DFT results

| crystal | symmetry | theory | mean imaginary part of the interband dielectric function from 800 to 2500 nm |
|---|---|---|---|
| Ca2Au2Bi | Cmmm | r2SCAN+rVV10 | 12 |
| trigonal ZrScCS | No. 164 | r²SCAN | 14 |
| monoclinic InY6Ge2Te3 | No. 12 | r2SCAN+rVV10 | 16 |
| monoclinic IrRh2CoO8 | No. 10 | r2SCAN+U | 17 |
| tetragonal FeRu2Si | No. 123 | r²SCAN | 19 |
| rhombohedral Au3Cu8Hf | No. 160 | r²SCAN | 61 |
| tetragonal Cu2SrSb2 | No. 129 | r²SCAN | 12 |
| tetragonal Rh5HfY2B2 | No. 127 | r²SCAN | 35 |